First-principles data

GGA-PBEsol run on monoclinic ZrTi₃N₃ (space group Cm) finished: volume of the unit cell = 159.0 Å³, number of formula units Z = 2, volume per atom = 11.36 Å³
r²SCAN run on tetragonal Fe₅Ni₃ (space group P4/mmm) finished: volume of the unit cell (8 atoms) = 91.36 Å³, volume per atom = 11.42 Å³
SCAN+rVV10 run on RbIO3 (space group R3m) finished: volume of the unit cell (hexagonal axes, 15 atoms) = 266.4 Å³
r²SCAN run on orthorhombic Zn₃Cu₂O₅ (space group Immm) finished: volume of the unit cell (20 atoms) = 201.1 Å³